{"compound": "wurtzite InP", "space_group": "P63mc", "method": "PET-OMat-S (machine-learned potential)", "cell volume V (4 atoms) [Å³]": 105.8}
{"compound": "GaZn7Cu5", "space_group": "No. 44", "method": "r2SCAN meta-GGA", "cell volume V (Z = 2) [Å³]": 355.7}
{"compound": "Ga2BaH6", "space_group": "No. 160", "method": "HSE06+D3(BJ)", "cell volume V (hexagonal axes) [Å³]": 409.1, "number of formula units Z": 3}
{"compound": "Y2SiSe", "space_group": "No. 141", "method": "r2SCAN+rVV10", "cell volume V [Å³]": 391.2, "number of atoms in the cell": 16}
{"compound": "Cu4I2BrCl", "space_group": "I-42m", "method": "r2SCAN meta-GGA", "cell volume V [Å³]": 384.8, "number of formula units Z": 2}
{"compound": "cubic strontium titanate", "method": "PET-OMAD-S (machine-learned potential)", "cell volume V (Z = 1) [Å³]": 58.86}
{"compound": "2H-indium arsenide", "method": "GFN1-xTB (tight binding)", "cell volume V (4 atoms) [Å³]": 112.4}
{"compound": "Re4La2SrO12", "space_group": "No. 25", "method": "HSE06 hybrid DFT", "cell volume V [Å³]": 243.4, "number of formula units Z": 1}
{"compound": "Co2LuCaGe2", "space_group": "No. 12", "method": "DFT (PBEsol)", "cell volume V [Å³]": 209.9, "number of atoms in the cell": 12}
{"compound": "beta-arsenic telluride", "method": "PET-OMAD-S+D3(BJ) (machine-learned potential)", "cell volume V (hexagonal axes, Z = 3) [Å³]": 382.4, "volume per atom [Å³]": 25.49}
{"compound": "AlZnBa", "space_group": "No. 51", "method": "r2SCAN+rVV10", "cell volume V (12 atoms) [Å³]": 311.8}
{"compound": "In2Hf6N", "space_group": "No. 164", "method": "PET-OMat-S (machine-learned potential)", "cell volume V (Z = 1) [Å³]": 176.4}
{"compound": "Na2TaNbO6", "space_group": "P4/mmm", "method": "PET-OMat-S (machine-learned potential)", "cell volume V (10 atoms) [Å³]": 127.4}
{"compound": "Hf2TaC2N", "space_group": "P3m1", "method": "DFT (PBEsol)", "cell volume V (Z = 1) [Å³]": 69.41}
{"compound": "CuGa2", "space_group": "No. 123", "method": "RPBE", "cell volume V [Å³]": 53.48, "number of atoms in the cell": 3}
{"compound": "AuLaPH", "space_group": "No. 156", "method": "r2SCAN meta-GGA", "cell volume V [Å³]": 71.10, "number of atoms in the cell": 4}
{"compound": "InGaAsSb", "space_group": "No. 25", "method": "PET-MAD-S 1.6 (machine-learned potential)", "cell volume V (4 atoms) [Å³]": 114.4}
{"compound": "half-Heusler NiMgSb", "space_group": "No. 216", "method": "DFT-LDA", "cell volume V (Z = 4) [Å³]": 209.0}
{"compound": "sodium telluride", "space_group": "No. 225", "method": "DFT (PBE)", "cell volume V (12 atoms) [Å³]": 395.0, "volume per atom [Å³]": 32.92}
{"compound": "BaSrCdSb2", "space_group": "Cm", "method": "HSE06 hybrid DFT", "cell volume V (20 atoms) [Å³]": 725.8}
{"compound": "VScSi2", "space_group": "No. 31", "method": "AM05", "cell volume V [Å³]": 119.9, "number of formula units Z": 2}
{"compound": "PbCuGd", "space_group": "No. 186", "method": "r2SCAN meta-GGA", "cell volume V (Z = 2) [Å³]": 137.0}
{"compound": "GaAlB2N4", "space_group": "No. 38", "method": "MACE-MPA-0 (machine-learned potential)", "cell volume V [Å³]": 133.2, "number of formula units Z": 2}
{"compound": "YOsB2", "space_group": "Pnma", "method": "r2SCAN meta-GGA", "cell volume V (16 atoms) [Å³]": 199.0}
{"compound": "CuMgBa2", "space_group": "No. 160", "method": "SCAN", "cell volume V (hexagonal axes, 12 atoms) [Å³]": 498.3, "volume per atom [Å³]": 41.53}
{"compound": "W3Nb", "space_group": "No. 131", "method": "r2SCAN+SOC", "cell volume V (Z = 2) [Å³]": 132.7}
{"compound": "CsMgRhCl6", "space_group": "P312", "method": "r2SCAN+rVV10", "cell volume V [Å³]": 264.0, "number of atoms in the cell": 9}
{"compound": "HfAu2S3", "space_group": "No. 9", "method": "DFT (PBE)", "cell volume V [Å³]": 690.3, "number of atoms in the cell": 24}
{"compound": "ZnYPO", "space_group": "No. 129", "method": "AM05", "cell volume V [Å³]": 127.1, "number of formula units Z": 2}
{"compound": "ScPTe", "space_group": "No. 59", "method": "r2SCAN+rVV10", "cell volume V [Å³]": 135.1, "number of atoms in the cell": 6, "volume per atom [Å³]": 22.52}
{"compound": "YbAgS2", "space_group": "I41/amd", "method": "r2SCAN meta-GGA", "cell volume V (16 atoms) [Å³]": 336.5}
{"compound": "Au4Zr8C3", "space_group": "No. 166", "method": "r2SCAN meta-GGA", "cell volume V (hexagonal axes) [Å³]": 822.6, "number of formula units Z": 3, "volume per atom [Å³]": 18.28}